First-principles data

trigonal MgAl2HfO6 (P-3m1, #164) by r²SCAN+D3(BJ) => orientationally averaged effective hole mass (harmonic average) 1.630 m_0, median optical excitation energy 11.15 eV
orthorhombic Sc(TeO3)F (Pnna, #52), O-on-F antisite defect by r²SCAN with HSE06 band edges (remark: further charges may be stable) => acceptor ionization energy (0/1-) 1.14 eV, (0/1-) defect level below the bottom of the conduction band 3.46 eV
monoclinic HfTi4N (C2/c, #15) by r²SCAN => C11 240 GPa, C12 87.2 GPa, C13 80.8 GPa, C22 226 GPa, C23 114 GPa, C33 241 GPa
hexagonal Ru2B3(10-10) on top of monoclinic Sr2Ru3O10(100) by r²SCAN+rVV10 => work of separation 3.09 J/m^2, shortest distance across the interface 1.29 Å, contact potential difference 0.927 eV
tetragonal Zr3Mn2Pt (P4/mmm, #123) by r²SCAN => abs(m_spin) on Mn (SOC) 3.48 μB
cubic Rb2PtCl6 (rubidium chloroplatinate) (Fm-3m, #225), Ba at the Rb position, optimal growth conditions for forming the defect by r²SCAN+rVV10 with HSE06 band edges (remark: further charges may be stable) => formation energy with the Fermi level at midgap -0.18 eV
cubic Zr4CoGa12 (Im-3m, #229) by r²SCAN => Zr 4d projected DOS at the Fermi level (states/eV per Zr atom) 0.68, Co 3d projected DOS at the Fermi level (states/eV per Co atom) 0.72, Ga 4s projected DOS at the Fermi level (states/eV per Ga atom) 0.068, Ga 4p projected DOS at the Fermi level (states/eV per Ga atom) 0.16
PtSSe on Mo0.5W0.5Se2 by r²SCAN+rVV10 => interface binding energy 16.0 meV/Å², interfacial distance 3.54 Å, interface dipole 0.0448 eV
monoclinic PbZrO3 (lead(II) zirconate) (Cm, #8) by r²SCAN => incompressibility K 116 GPa [experimental value: PbZrO3 (Pbam): bulk modulus = 102 GPa]
rhombohedral KGdS2 (R-3m, #166) by r²SCAN+rVV10 => averaged K self-IFC 41 N/m, averaged Gd self-IFC 136 N/m, averaged S self-IFC 93 N/m
monoclinic Cs3KLi2P2 (Pm, #6) by GGA-PBEsol => ΔEf -0.37 eV atom⁻¹
RhPS4 (P-1) by r²SCAN+rVV10 => C11 148 GPa, C12 9.2 GPa, C13 8.5 GPa, C22 26.4 GPa, C23 9.6 GPa, C33 26.2 GPa
triclinic C13H19F2NO5 (P-1, #2) by r²SCAN+rVV10 => minimum H–N interatomic distance 1.01 Å, minimum H–O interatomic distance 1.01 Å, minimum C–H interatomic distance 1.08 Å, minimum C–O interatomic distance 1.21 Å, shortest C–C bond length 1.36 Å, minimum C–F interatomic distance 1.37 Å
monoclinic In4N3P (Cm, #8) by GGA-PBEsol => ΔEf 0.08 eV atom⁻¹
trigonal LaInSi2 (P-3m1, #164) by HSE => mean atomic volume 23.6 A^3/atom
CdSSe (Se content 36.4%) (P63mc, #186), substitutionally disordered alloy by r²SCAN+rVV10 => average Cd–S bond length 2.54 Å, average Cd–Se bond length 2.63 Å
orthorhombic LiSrBS3 (Pnma, #62), conduction electrons by r²SCAN + spin-orbit coupling => thermopower at 900 K for a doping level of 1e+18 cm⁻³ -679 uV/K, thermopower at 900 K for a doping level of 1e+19 cm⁻³ -481 uV/K, thermopower at 900 K for a doping level of 1e+20 cm⁻³ -288 uV/K, thermopower at 900 K for a doping level of 1e+21 cm⁻³ -120 uV/K
tetragonal Pd8In2Te (P4/mmm, #123), neutral In monovacancy by r²SCAN => vacancy-induced change in total magnetic moment 0.00 μB
amorphous Al0.7Sc0.3O1.5/GaN interface by r²SCAN with hybrid band edges (remark: a learned potential made the glass) => valence-edge offset (barrier for holes) 1.316 eV
tetragonal ZnNi2O4 (I41/amd, #141), u: 13.0, double counting: following, bands: pbesol, kelvin: 600 by PBEsol+DMFT at 600 K with U = 13 eV, paramagnetic => paramagnetic DMFT band gap 0.0 eV, largest long-lived local moment along one axis in paramagnetic DMFT 1.09 μB, max. local √⟨m_z²⟩ (DMFT) 1.48 μB
rhombohedral CoSc7Br12 (R-3, #148), valence-band holes by HSE06 + spin-orbit coupling => thermopower at 900 K for a doping level of 1e+18 cm⁻³ 241 uV/K, thermopower at 900 K for a doping level of 1e+19 cm⁻³ 266 uV/K, thermopower at 900 K for a doping level of 1e+20 cm⁻³ 336 uV/K, thermopower at 900 K for a doping level of 1e+21 cm⁻³ 181 uV/K
orthorhombic FeSbO3(001) surface (Pnma, #62) by r²SCAN+U => valence band maximum below the vacuum level 5.51 eV
PdS2/HfS2 heterobilayer by r²SCAN+rVV10 with HSE06 band edges => ΔEc (PdS2 relative to HfS2) 0.844 eV
Se69Ge17Sn14 glass by r²SCAN with HSE06's shift (remark: a learned potential made the glass) => refractive index at a wavelength of 1550 nm 2.666